{"compound": "tetragonal Be3Au4", "space_group": "I4/mmm", "method": "r²SCAN", "heat of formation [eV/atom]": -0.12}